| formula | functional | remark | vibrational entropy S_vib at 300 K [k_B per atom] | zero-point vibrational energy (ZPVE) [meV/atom] |
|---|---|---|---|---|
| amorphous Ge32Te60Se8 | r²SCAN+rVV10 | a learned potential made the glass | 5.57 | 21.1 |
| glassy 20.1Al2O3–18.8Ta2O5–34.7HfO2–26.4SiO2 (mol%) | r²SCAN+rVV10 | a learned potential made the glass | 2.10 | 81.7 |
| glassy 19.5Al2O3–37.6HfO2–14.8Y2O3–28.2ZrO2 (mol%) | r²SCAN+rVV10 | a learned potential made the glass | 2.21 | 72.0 |
| glassy 52.6HfO2–42.1SiO2–5.3Nb2O5 (mol%) | r²SCAN+rVV10 | a learned potential made the glass | 2.14 | 82.5 |
| melt-quenched amorphous Fe62B21Ga17 | r2SCAN meta-GGA | a learned potential made the glass | 3.07 | 48.7 |
| amorphous Si62B28Ca10 oxynitride with 58% N | r²SCAN+rVV10 | a learned potential made the glass | 1.42 | 112 |
| glassy Ge40Si27Se33 | r²SCAN+rVV10 | a learned potential made the glass | 3.96 | 37.5 |
| melt-quenched amorphous Fe67B17P16 | r2SCAN meta-GGA | a learned potential made the glass | 2.97 | 49.7 |
| glassy 67HfO2–27TiO2–6ZnO (mol%) | r²SCAN+rVV10 | a learned potential made the glass | 2.38 | 69.1 |
| glassy Si0.72Y0.28O0.709N0.768 | r²SCAN+rVV10 | a learned potential made the glass | 1.71 | 96.0 |
| glassy 47La2O3–34.8SiO2–13.6HfO2–4.5Al2O3 (mol%) | r²SCAN+rVV10 | a learned potential made the glass | 2.67 | 66.9 |
| glassy Si0.68Ca0.25Zr0.07O1.622N0.085 | r²SCAN+rVV10 | a learned potential made the glass | 1.90 | 93.0 |